Crystal, Symmetry, System, Functional, Result
Br2 F4 Rb2 Te1, "I4/mmm, no. 139", -, r2SCAN, lowest optical-branch frequency at the BZ center (negative for an imaginary mode) 31.07 cm^-1; ε∞ (isotropic average) 2.837; long-wavelength refractive index n∞ averaged over polarisation directions 1.684; ne − no 0.486
Cu-In-Sn compound CuInSn, "P4₂/mmc, no. 131", -, PET-MAD-S 1.6 (machine-learned potential), lowest optical-branch frequency at the BZ center (negative for an imaginary mode) 65.58 cm^-1
La-Zn-Cu compound LaZnCu₄, "F4̄3m, no. 216", -, HSE06, lowest optical-branch frequency at the BZ center (negative for an imaginary mode) 93.36 cm^-1
chalcopyrite CGSe, "I4̄2d, no. 122", uniaxial strain ∥ [100]: -1.6%, CHGNet 0.3.0+D3(BJ) (machine-learned potential), lowest optical-branch frequency at the BZ center (negative for an imaginary mode) 23.21 cm^-1
Ca2 F2 Se1, "I4/mmm, no. 139", -, PET-MAD-S 1.6+D3(BJ) (machine-learned potential), lowest optical-branch frequency at the BZ center (negative for an imaginary mode) 102.8 cm^-1; lattice thermal conductivity (κxx + κyy + κzz)/3 at 300 K 7.116 W m⁻¹ K⁻¹; basal-plane (⊥ c) lattice thermal conductivity at T = 300 K 8.370 W m⁻¹ K⁻¹; κph ∥ c at 300 K 4.608 W m⁻¹ K⁻¹; orientation-averaged phonon thermal conductivity at 300 K for isotopically pure material 7.264 W m⁻¹ K⁻¹
Ba-Pt-Zn compound BaPt₂Zn₂, "I4/mmm, no. 139", 2 GPa, CHGNet 0.3.0 (machine-learned potential), lowest optical-branch frequency at the BZ center (negative for an imaginary mode) 28.32 cm^-1
Sc2S3, C2/m, -2.25% uniaxial strain along [010], PBEsol, lowest optical-branch frequency at the BZ center (negative for an imaginary mode) 81.97 cm^-1
cadmium mercury zinc selenide Cd₂Hg₃Zn₃Se₈, "P3m1, no. 156", -, PET-MAD-S 1.6 (machine-learned potential), lowest optical-branch frequency at the BZ center (negative for an imaginary mode) 16.09 cm^-1; lattice thermal conductivity (κxx + κyy + κzz)/3 at 300 K 0.950 W m⁻¹ K⁻¹; basal-plane (⊥ c) lattice thermal conductivity at T = 300 K 1.146 W m⁻¹ K⁻¹; κph ∥ c at 300 K 0.556 W m⁻¹ K⁻¹; orientation-averaged phonon thermal conductivity at 300 K for isotopically pure material 0.962 W m⁻¹ K⁻¹
La-Ag-Zn compound La₄Ag₃Zn, "P4/mmm, no. 123", 4 GPa, PBEsol, lowest optical-branch frequency at the BZ center (negative for an imaginary mode) 41.89 cm^-1
monocalcium gallate (CaGa₂O₄), "P2₁/m, no. 11", -, MACE-MPA-0 (machine-learned potential), lowest optical-branch frequency at the BZ center (negative for an imaginary mode) 109.1 cm^-1
indium aluminum molybdenum oxide InAlMo₂O₈, "P3̄m1, no. 164", "(0001) biaxial strain, ε∥ = +1%, ε⊥ = 0", PBEsol, lowest optical-branch frequency at the BZ center (negative for an imaginary mode) 19.69 cm^-1; ε∞ (isotropic average) 3.634; long-wavelength refractive index n∞ averaged over polarisation directions 1.906; ne − no -0.097
Rb4HCl2Br, P2/m, -, HSE06, lowest optical-branch frequency at the BZ center (negative for an imaginary mode) 36.09 cm^-1
zirconium titanium silicide ZrTi₂Si₂, "P4/mbm, no. 127", -, PBEsol, lowest optical-branch frequency at the BZ center (negative for an imaginary mode) 119.5 cm^-1; 300 K lattice-scattering resistivity in the basal plane 29.82 uOhm cm; phonon resistivity ρph parallel to c at T = 300 K 15.54 uOhm cm; electron-phonon interaction constant lambda 0.306; electron mean free path at 300 K 5.620 nm
Zr-In compound Zr₅In, "Cmmm, no. 65", -, HSE06, lowest optical-branch frequency at the BZ center (negative for an imaginary mode) 112.7 cm^-1
Ba-Ca-Zn compound BaCaZn, "P4/nmm, no. 129", -, PET-OMAD-S (machine-learned potential), lowest optical-branch frequency at the BZ center (negative for an imaginary mode) 32.28 cm^-1
Sr2LiO2Br, R-3m, -, r²SCAN+D4, lowest optical-branch frequency at the BZ center (negative for an imaginary mode) 53.47 cm^-1; ε∞ (isotropic average) 3.074; long-wavelength refractive index n∞ averaged over polarisation directions 1.753; ne − no -0.097
Ge9 Si1, "Cm, no. 8", -, MACE-MPA-0 (machine-learned potential), lowest optical-branch frequency at the BZ center (negative for an imaginary mode) 78.18 cm^-1
tin lead silicide Sn₂PbSi₅, "P4̄2m, no. 111", fixed Sn₂GeSi₅ cell, HISS, lowest optical-branch frequency at the BZ center (negative for an imaginary mode) 56.57 cm^-1
hafnium zirconium tungsten nitride HfZr₃W₄N₄, "I4mm, no. 107", -, HSE06, lowest optical-branch frequency at the BZ center (negative for an imaginary mode) 121.4 cm^-1
titanium tungsten molybdenum silicide TiW₂MoSi₈, "Cmmm, no. 65", -, PET-OMat-S (machine-learned potential), lowest optical-branch frequency at the BZ center (negative for an imaginary mode) 138.0 cm^-1
Ti-Cu-Al compound Ti₃CuAl₂, "P2/m, no. 10", -, PET-OMat-S (machine-learned potential), lowest optical-branch frequency at the BZ center (negative for an imaginary mode) 109.3 cm^-1
sodium monouranate (Na₂UO₄), "I4/mmm, no. 139", -, r2SCAN, lowest optical-branch frequency at the BZ center (negative for an imaginary mode) -47.66 cm^-1; ε∞ (isotropic average) 3.568; long-wavelength refractive index n∞ averaged over polarisation directions 1.889; ne − no -0.263
barium silver sulfide BaAg₂S₂, "I4₁/amd, no. 141", -, PBEsol, lowest optical-branch frequency at the BZ center (negative for an imaginary mode) 17.66 cm^-1
Ti-Nb-Co compound Ti₄NbCo, "P4/mmm, no. 123", +6.75% [001]/[100] shear strain, r2SCAN, lowest optical-branch frequency at the BZ center (negative for an imaginary mode) 92.93 cm^-1
BeZnSnSiP4, I-4, on the lattice of BeCdSnSiP4, PBEsol, lowest optical-branch frequency at the BZ center (negative for an imaginary mode) 109.0 cm^-1; ε∞ (isotropic average) 11.22; long-wavelength refractive index n∞ averaged over polarisation directions 3.350
kesterite copper zinc tin sulphide, -, uniaxial strain ∥ [001]: +1%, SevenNet-l3i5 (machine-learned potential), lowest optical-branch frequency at the BZ center (negative for an imaginary mode) 69.75 cm^-1
Cd1 Ge1 O5 Si1, "C2/c, no. 15", -, MACE-MPA-0 (machine-learned potential), lowest optical-branch frequency at the BZ center (negative for an imaginary mode) 67.42 cm^-1
half-Heusler ZrRhBi, -, ε_biax = +1% in the (001) plane, r2SCAN, lowest optical-branch frequency at the BZ center (negative for an imaginary mode) 152.6 cm^-1; ε∞ (isotropic average) 17.52; long-wavelength refractive index n∞ averaged over polarisation directions 4.186
Ta-Zn-Al compound Ta₂ZnAl, "Amm2, no. 38", ε_biax = +1% in the (001) plane, PET-MAD-S 1.6 (machine-learned potential), lowest optical-branch frequency at the BZ center (negative for an imaginary mode) 81.81 cm^-1
Nb-Pd-Cu compound NbPdCu₄, "F4̄3m, no. 216", -, PBEsol, lowest optical-branch frequency at the BZ center (negative for an imaginary mode) 103.2 cm^-1; electron-phonon interaction constant lambda 0.575; electron mean free path at 300 K 2.484 nm
Sc-Zn-In compound ScZnIn₂, "P4/mmm, no. 123", -, PET-OMAD-S (machine-learned potential), lowest optical-branch frequency at the BZ center (negative for an imaginary mode) 89.86 cm^-1
gallium aluminum antimonide Ga₃Al₅Sb₈, "R3m, no. 160", -, r2SCAN, lowest optical-branch frequency at the BZ center (negative for an imaginary mode) 26.02 cm^-1; lattice thermal conductivity (κxx + κyy + κzz)/3 at 300 K 34.92 W m⁻¹ K⁻¹; basal-plane (⊥ c) lattice thermal conductivity at T = 300 K 38.35 W m⁻¹ K⁻¹; κph ∥ c at 300 K 28.07 W m⁻¹ K⁻¹; orientation-averaged phonon thermal conductivity at 300 K for isotopically pure material 35.70 W m⁻¹ K⁻¹